DFT results

vdW-DF3-opt2 gives Cs₂MgGeCl₆ [Fm3̄m, no. 225] a conventional cell volume of 1097 Å³ and a number of atoms in the cell of 40.
PET-OMAD-S (machine-learned potential) gives Sc₄AlGaN₆ [Cm, no. 8] a unit cell volume (24 atoms) of 249.8 Å³ and a volume per atom of 10.41 Å³.
PET-OMAD-S (machine-learned potential) gives GeSi₄C [P3m1, no. 156] a cell volume of 101.7 Å³ and a number of formula units Z of 1.
DFT (r2SCAN) gives Fe₃In [P6₃/mmc, no. 194] a unit cell volume of 113.0 Å³ and a number of atoms in the cell of 8.
PBE+D3(BJ) gives W₄SSe₇ [Pm, no. 6] a unit cell volume of 234.6 Å³ and a number of atoms in the cell of 12.
HSEsol predicts that CsCl-type LaIn [Pm3̄m, no. 221] has a volume of the unit cell of 59.56 Å³, a number of atoms in the cell of 2 and a volume per atom of 29.78 Å³.
B3LYP predicts that Cu₈MgZn₁₅Al₈S₃₂ [I4̄, no. 82] has a unit-cell volume (128 atoms) of 2580 Å³ and a volume per atom of 20.16 Å³.
r2SCAN+rVV10 predicts that MnCrO₃ [P1̄, no. 2] has a cell volume of 98.20 Å³ and a number of atoms in the cell of 10.
LAK predicts that L12 Ti₃Al [Pm3̄m, no. 221] has a volume of the conventional unit cell (Z = 1) of 68.65 Å³.
TPSS predicts that TiCo [Pm3̄m, no. 221] (remark: not the ground state) has a cell volume V of 25.94 Å³ and a number of formula units Z of 1.
DFT (r2SCAN) predicts that Bi₅Ga₂O₁₂ [C2/m, no. 12] has a volume of the conventional unit cell (38 atoms) of 513.0 Å³.
r2SCAN+U gives A-site-ordered spinel LiFeCr₄O₈ a conventional cell volume (56 atoms) of 569.5 Å³.
DFT (r2SCAN) predicts that Ca₂Fe₃As₄ [Ibam, no. 72] has a unit cell volume (36 atoms) of 700.9 Å³.
DFT (PBEsol) gives Pd₅AuAl₆ [P2/m, no. 10] a volume of the unit cell (12 atoms) of 172.3 Å³.
DFT (PBEsol) gives TiNbCAs [R3m, no. 160] a cell volume V (hexagonal axes) of 163.8 Å³ and a number of formula units Z of 3.
r2SCAN+rVV10 gives CsEuCl3 [Pm-3m] a unit cell volume (5 atoms) of 173.8 Å³.